First-principles data

KNdS2 (space group R-3m), K on Nd's site, in the growth that favours it most; r2SCAN+rVV10 with HSE06 band edges (remark: further charges may be stable); midgap formation energy: 0.70 eV
ferroelectric NbLiO3 (space group R3c, No. 161), tantalum substituting for lithium (Ta_Li), optimal growth conditions for forming the defect; r2SCAN with HSE06 band edges (remark: further charges may be stable); midgap formation energy: -4.36 eV
rhombohedral MoTeO6 (space group R-3, No. 148), terbium substituting for molybdenum (Tb_Mo), in equilibrium with the host's decomposition products; r2SCAN with HSE06 band edges; midgap formation energy: 5.08 eV
Cd2Sn2SbP3 (space group C2), P vacancy, site 2b at 0 0.77 0.5, in the growth that favours it most; r2SCAN+rVV10 with HSE06 band edges (remark: further charges may be stable); midgap formation energy: 0.75 eV
monoclinic GeSiS3 (space group P21/c, No. 14), aluminum substituting for silicon (Al_Si), optimal growth conditions for forming the defect; r2SCAN+rVV10 with HSE06 band edges (remark: further charges may be stable); midgap formation energy: 0.06 eV
rutile SnO2 (space group P42/mnm), B on Sn's site, in the growth that favours it most; r2SCAN with HSE06 band edges; midgap formation energy: 4.40 eV
BiSb3Se6 (space group P21/m), Se on Bi's site, in the growth that favours it most; r2SCAN+rVV10 with HSE06 band edges (remark: further charges may be stable); midgap formation energy: 0.44 eV
Bi2Se3 (space group C2/m), Zr on Bi's site, site 4i at 0.23 0 0.7, in the growth that favours it most; r2SCAN+rVV10 with HSE06 band edges; midgap formation energy: 0.43 eV
orthorhombic MgCaBaSbP (space group Cmc21, No. 36), lanthanum substituting for barium (La_Ba), optimal growth conditions for forming the defect; r2SCAN+rVV10 with HSE06 band edges; midgap formation energy: 0.21 eV
trigonal Ga3Sr3SbSi2O14 (space group P321, No. 150), oxygen monovacancy (V_O), Wyckoff position 6g (0.09, 0.22, 0.77), chemical potential limit giving the lowest defect formation energy; r2SCAN with HSE06 band edges (remark: further charges may be stable; From another starting structure this defect rearranged the whole cell, so a lower form exists, its energies are upper limits, and its levels may be wrong); midgap formation energy: 1.57 eV
Cu2HgSnS4 (space group I-42m), Hg vacancy, in the growth that favours it most; r2SCAN with HSE06 band edges (remark: further charges may be stable); midgap formation energy: 1.43 eV
Ag3AuSe2 (space group I4132), Ag vacancy, in the growth that favours it most; r2SCAN with HSE06 band edges; midgap formation energy: 0.19 eV
InGa7As8 (space group F-43m), interstitial As, in the growth that favours it most; r2SCAN with HSE06 band edges; midgap formation energy: 3.08 eV
matlockite-type SrClF (space group P4/nmm, No. 129), terbium substituting for strontium (Tb_Sr), optimal growth conditions for forming the defect; r2SCAN with HSE06 band edges (remark: further charges may be stable); midgap formation energy: -1.47 eV
monoclinic InAgTeS (space group Cc, No. 9), antisite indium on the silver sublattice (In_Ag), optimal growth conditions for forming the defect; r2SCAN+rVV10 with HSE06 band edges (remark: further charges may be stable); midgap formation energy: 0.65 eV
GeSi7 (space group P-43m), In on Ge's site, in the growth that favours it most; r2SCAN with HSE06 band edges; midgap formation energy: 1.33 eV